{"formula": "KInO2", "sg": "#166", "xc": "DFT-PBEsol", "cell volume V (hexagonal axes, 12 atoms) [Å³]": 173.3}
{"formula": "NaAgCuAuS2", "sg": "#119", "xc": "DFT-HSE06", "volume of the conventional unit cell (Z = 8) [Å³]": 964.8}
{"formula": "tellurium dioxide (TeO2)", "sg": "#96", "xc": "PET-OMAD-S (machine-learned potential)", "unit cell volume [Å³]": 174.0, "number of formula units Z": 4}
{"formula": "BaFeI4", "sg": "P21/m", "xc": "DFT-r2SCAN", "volume of the unit cell [Å³]": 1054, "number of atoms in the cell": 24, "volume per atom [Å³]": 43.91}
{"formula": "LaPt2Zn2", "sg": "#123", "xc": "DFT-r2SCAN", "cell volume V (5 atoms) [Å³]": 97.90}
{"formula": "Hg3PtSn8", "sg": "#221", "xc": "MS1", "conventional cell volume [Å³]": 320.7, "number of formula units Z": 1}
{"formula": "AuAsTe", "sg": "#46", "xc": "r²SCAN+rVV10", "cell volume V [Å³]": 307.1, "number of formula units Z": 4}
{"formula": "CsRbPb2Cl3IBr2", "sg": "#25", "xc": "MACE-MPA-0 (machine-learned potential)", "volume of the conventional unit cell [Å³]": 420.5, "number of formula units Z": 1}
{"formula": "Cs3O4F", "sg": "#139", "xc": "DFT-PBEsol", "unit-cell volume [Å³]": 374.5, "number of atoms in the cell": 16}
{"formula": "Ni3Au3Pd2", "sg": "#21", "xc": "HISS", "unit cell volume [Å³]": 241.2, "number of formula units Z": 2}
{"formula": "boron phosphide (BP)", "sg": "#166", "xc": "OFR2", "unit cell volume (hexagonal axes) [Å³]": 141.1, "number of atoms in the cell": 12}
{"formula": "HfTiNbWN4", "sg": "#10", "xc": "PET-OMat-S (machine-learned potential)", "cell volume (8 atoms) [Å³]": 85.43}
{"formula": "cation-ordered rock-salt lithium orthoniobate", "xc": "DFT-PBEsol", "unit cell volume [Å³]": 587.8, "number of formula units Z": 8}
{"formula": "Li2TiO3", "sg": "C2/c", "xc": "DFT-r2SCAN", "unit cell volume (Z = 4) [Å³]": 205.9}
{"formula": "In4GaAs3P2", "sg": "#44", "xc": "DFT-r2SCAN", "cell volume [Å³]": 425.9, "number of formula units Z": 2, "volume per atom [Å³]": 21.30}
{"formula": "YPd2CuGa2", "sg": "#164", "xc": "optB88-vdW", "cell volume (6 atoms) [Å³]": 103.7}